First-principles data

| Formula | Symmetry | System | Method | Remark | γ_surf [J/m²] |
|---|---|---|---|---|---|
| B33 HfPt | Cmcm | (010) surface | r²SCAN | - | 1.9 |
| zircon-type EuCrO4(110) surface | - | 10.3 Å film | MACE-MPA-0 (machine-learned potential) | - | 0.6 |
| La5CuTi2O7S5 | Pnma | (101) surface, ending in Cu over O | r²SCAN | - | 0.9 |
| Sc2Ti2O7(111) surface | C2/m, #12 | - | r²SCAN | - | 1.0 |
| AgSbSe(110) surface | P-1, #2 | - | r2SCAN+rVV10 | perhaps lowered by a distortion | 0.5 |
| C40H26K2O8(100) surface | C2/c, #15 | outermost layer half a plane of KH, subsurface O | r2SCAN+rVV10 | - | 0.7 |
| Ti5CN4(10-110) surface | R-3m, #166 | outermost layer Ti5CN4, subsurface Ti5CN4 | r²SCAN | - | 1.6 |
| CdFe2SnO6(010) surface | Pbcm, #57 | - | r2SCAN+U | - | 1.2 |
| Y5Au2 | C2/c | (20-1) surface | r²SCAN | - | 1.1 |
| SrSn2Se3 | Immm | (101) surface, ending in SnSe over SrSe | r2SCAN+rVV10 | - | 0.4 |
| RhCuSi(101) surface | Pnma, #62 | - | r²SCAN | - | 1.5 |
| scheelite-type rubidium perrhenate(001) surface | - | - | r2SCAN+rVV10 | - | 0.3 |
| ZrNb3Mn8(103) surface | P-4m2, #115 | - | r²SCAN | - | 2.2 |
| Ga3O3N(10-10) surface | R-3m, #166 | - | r2SCAN+rVV10 | - | 1.8 |
| Zr3TaCo8(10-14) surface | R3m, #160 | - | r²SCAN | - | 2.4 |
| rock-salt germanium selenide(110) surface | Fm-3m, #225 | - | PBEsol | perhaps lowered by a distortion | 0.3 |